crystal; space group; system; functional; result
L21 HfCo₂Ga; -; -3% axial strain in the [111] direction; BEEF-vdW; "electronic density of states near the Fermi level (within about 0.2 eV) 0.375 states/eV per atom; mean Fermi velocity ⟨v_F⟩ 3.765 10⁵ m/s; near-E_F spin polarization 83.73 %; max. atomic spin moment m_s 0.609 Bohr magnetons; E_strained − E_unstrained 10.53 meV per atom; uniaxial stress (tension positive) -8.323 GPa"
Sc7O2N5; C2/m; -; DFT (r2SCAN); "transparency bandwidth above the lowest plasmon energy 1.10 eV; energy width of the hyperbolic regime 0.00 eV; C*_ab 51; lightness in CIE L*a*b* colour space 30; a* (redness/greenness) 47; CIE b* -18"